DFT (r2SCAN) predicts that monoclinic Sr₃Zn₄Ge₂ in No. 12 has a C_abs/V of a small sphere in water (400–700 nm) of 24 μm²/μm³ and a C_abs/V of a small sphere in water (700–1350 nm) of 5.6 μm²/μm³.